Computed values

DFT (HSE06) gives Rb2Fe2O3 (Cm) (start: HSE06) a HSE06 band gap before the G0W0 quasiparticle correction of 2.81 eV.